We ran r2SCAN meta-GGA on CaPt2Al (R-3m) and found that its total spin moment is 0.00 μB per formula unit.
When FeLaO₆Sb (P1, #1) is calculated with r2SCAN meta-GGA, the total magnetic moment is 0.00 μB per formula unit.
We ran r2SCAN meta-GGA on CrNi₁₀W (Cm, #8) (remark: doubtful; another spin order may be lower) and found that its total magnetic moment is 6.13 μB/formula unit.
When C₃Mo₂Sm₂ (C2/m, #12) is calculated with r2SCAN meta-GGA (remark: 4f moments left out), the total magnetic moment is 0.00 μB per formula unit.
We ran r2SCAN meta-GGA on AcC₂Ni (Cc, #9) and found that its magnetic moment per formula unit is 0.00 μB.
We ran DFT (PBE) on half-Heusler AuGdPb and found that its total magnetic moment is 0.00 μB/formula unit.
We ran r2SCAN+U+rVV10 on F₃₂Ge₇TcTi₄ (Pm, #6) (remark: the magnetic order is undecided) and found that its total magnetic moment per formula unit is 5.00 μB.
We ran r2SCAN meta-GGA on Ru16Si15Sb (Fm-3m) and found that its total magnetic moment is 0.00 μB/formula unit.
When MgO₆Ru₂ (P4₂/mnm, #136) is calculated with r2SCAN meta-GGA, the net moment per formula unit is 0.00 μB.
We ran DFT (PBEsol) on Cu₂GeO₄ (Fddd, #70) (remark: doubtful: it relaxed to a cell whose proportions differ from the given one's by over 8%) and found that its total spin moment is 0.00 μB/formula unit.
When SrNi2In (Pmma) is calculated with r2SCAN meta-GGA, the total magnetic moment is 0.23 μB per formula unit.
We ran r2SCAN meta-GGA on MgHfF6 (R-3) and found that its magnetic moment is 0.00 μB per formula unit.
We ran r2SCAN meta-GGA on Cu6SnO8 (Fm-3m) and found that its total spin moment is 0.00 μB/formula unit.
We ran HSE06 hybrid DFT on CuFe₃Ni₇Pt (Pmmm, #47) (remark: another spin order may be lower) and found that its magnetic moment is 16.40 μB per formula unit.
We ran DFT (PBEsol) on Ag₃Sc₃Se₈V (R-3m, #166) (remark: another spin order may be lower) and found that its net magnetic moment is 1.12 μB per formula unit.
When Li₂Mn₃O₈Si₂ (P1, #1) is calculated with r2SCAN+U, the total spin moment is 0.00 μB/formula unit.
When Mg2Pt7Au (P4/mmm) is calculated with r2SCAN meta-GGA, the magnetic moment is 0.00 μB/formula unit.
We ran r2SCAN meta-GGA on CoScSi (Pnma, #62) and found that its total magnetic moment is 0.00 μB per formula unit.
We ran r2SCANh on Li₂O₁₀Sr₄ (C2/m, #12) and found that its net moment per formula unit is 0.00 μB.
When KCuGaF6 (C2) is calculated with BEEF-vdW (remark: another spin order may be lower), the magnetic moment is 1.00 μB/formula unit.
When B₅C₂N₃Na₂ (C222₁, #20) is calculated with r2SCANh, the net moment is 0.00 μB/formula unit.
We ran DFT (PBEsol) on MnNbTa (Imma, #74) (remark: another spin order may be lower) and found that its magnetic moment is 0.67 μB per formula unit.
When Mn₂O₆ScTa (P1, #1) is calculated with r2SCAN+U, the magnetic moment is 0.00 μB per formula unit.
When Br₈NaPu₃ (R-3m, #166) is calculated with r2SCAN+rVV10, the total spin moment per formula unit is 17.00 μB.